Calculated properties

r2SCAN run on amorphous silicon calcium oxide (Ca/(Si+Ca) = 0.16) (remark: a learned potential made the glass) finished: static dielectric constant = 5.154
r2SCAN run on amorphous Zr-Al-Si-Hf-O-N (cation ratio Zr:Al:Si:Hf = 52:24:19:5, N/(N+O) = 0.36) (remark: a learned potential made the glass) finished: static dielectric constant = 18.253
r2SCAN run on amorphous BSiAlCaOx (B:Si:Al:Ca = 50:36:8:6) (remark: a learned potential made the glass) finished: static dielectric constant = 4.34
r2SCAN run on amorphous B₀.₄₄₄C₀.₂₀₈N₀.₃₄₇:H (28 at.% H, ρ = 1.753 g/cm³) (remark: a learned potential made the glass) finished: static dielectric constant = 4.617
r2SCAN run on amorphous In56Sn44 oxide (remark: a learned potential made the glass) finished: static dielectric constant = 15.113
r2SCAN run on amorphous Si₀.₁₇₅B₀.₆₅C₀.₁₇₅:H (20 at.% H, ρ = 2.063 g/cm³) (remark: a learned potential made the glass) finished: static dielectric constant = 12.739
r2SCAN run on amorphous Hf-Zr-Al-O-N (cation ratio Hf:Zr:Al = 47:40:13, N/(N+O) = 0.28) (remark: a learned potential made the glass) finished: static dielectric constant = 21.692
r2SCAN run on amorphous Ge–Sb–Te–Se (20 at.% Ge, 24 at.% Sb, 26 at.% Te and 30 at.% Se) (remark: a learned potential made the glass) finished: static dielectric constant = 28.101
r2SCAN run on amorphous Sn-Ga-In-O (cation ratio Sn:Ga:In = 53:37:10) (remark: a learned potential made the glass) finished: static dielectric constant = 13.897
r2SCAN run on amorphous Si67B28Ba5 oxide (remark: a learned potential made the glass) finished: static dielectric constant = 4.25
r2SCAN run on amorphous Zn-In-O (cation ratio Zn:In = 76:24) (remark: a learned potential made the glass) finished: static dielectric constant = 13.604
r2SCAN run on amorphous In-Zn-O (cation ratio In:Zn = 67:33) (remark: a learned potential made the glass) finished: static dielectric constant = 15.196
r2SCAN run on amorphous Hf81Zr19 oxide (remark: a learned potential made the glass) finished: static dielectric constant = 20.453
r2SCAN run on amorphous Si71Al29 oxynitride with 65% N (remark: a learned potential made the glass) finished: static dielectric constant = 7.913
r2SCAN run on amorphous Si64Al25B6P5 oxide (remark: a learned potential made the glass) finished: static dielectric constant = 4.513
r2SCAN run on amorphous Si91H9 at 2.272 g/cm³ (remark: a learned potential made the glass) finished: static dielectric constant = 15.844
r2SCAN run on amorphous HfAlLaSiOx (Hf:Al:La:Si = 47:31:13:9) (remark: a learned potential made the glass) finished: static dielectric constant = 14.785
r2SCAN run on amorphous TiLaTaNbOx (Ti:La:Ta:Nb = 43:31:21:5) (remark: a learned potential made the glass) finished: static dielectric constant = 24.689
r2SCAN run on amorphous BSiYOx (B:Si:Y = 42:33:25) (remark: a learned potential made the glass) finished: static dielectric constant = 7.37
r2SCAN run on amorphous HfSiAlZrOx (Hf:Si:Al:Zr = 43:26:25:6) (remark: a learned potential made the glass) finished: static dielectric constant = 11.509
r2SCAN run on amorphous Si51B34Y15 oxynitride with 51% N (remark: a learned potential made the glass) finished: static dielectric constant = 8.177
r2SCAN run on amorphous B-Zr-Si-O-N (cation ratio B:Zr:Si = 66:22:12, N/(N+O) = 0.17) (remark: a learned potential made the glass) finished: static dielectric constant = 7.305
r2SCAN run on amorphous Ge–Te–Se (17 at.% Ge, 33 at.% Te and 50 at.% Se) (remark: a learned potential made the glass) finished: static dielectric constant = 15.4
r2SCAN run on amorphous Ge–Sb–Te–Se (18 at.% Ge, 34 at.% Sb, 23 at.% Te and 25 at.% Se) (remark: a learned potential made the glass) finished: static dielectric constant = 32.184
r2SCAN run on amorphous TiTaZnOx (Ti:Ta:Zn = 73:14:13) (remark: a learned potential made the glass) finished: static dielectric constant = 27.132
r2SCAN run on amorphous SiLiAlOx (Si:Li:Al = 62:21:17) (remark: a learned potential made the glass) finished: static dielectric constant = 5.239
r2SCAN run on amorphous Si-Al-O-N (cation ratio Si:Al = 73:27, N/(N+O) = 0.58) (remark: a learned potential made the glass) finished: static dielectric constant = 7.854
r2SCAN run on amorphous hafnium zirconium silicon oxide (Zr/(Hf+Zr+Si) = 0.18, Si/(Hf+Zr+Si) = 0.09) (remark: a learned potential made the glass) finished: static dielectric constant = 17.406
r2SCAN run on amorphous Si-B-O-N (cation ratio Si:B = 87:13, N/(N+O) = 0.79) (remark: a learned potential made the glass) finished: static dielectric constant = 7.622
r2SCAN run on amorphous Sn-Zn-O (cation ratio Sn:Zn = 65:35) (remark: a learned potential made the glass) finished: static dielectric constant = 14.385
r2SCAN run on amorphous La-Zr-Al-Hf-O-N (cation ratio La:Zr:Al:Hf = 38:25:19:18, N/(N+O) = 0.34) (remark: a learned potential made the glass) finished: static dielectric constant = 21.862
r2SCAN run on amorphous Si-Al-O-N (cation ratio Si:Al = 59:41, N/(N+O) = 0.54) (remark: a learned potential made the glass) finished: static dielectric constant = 8.101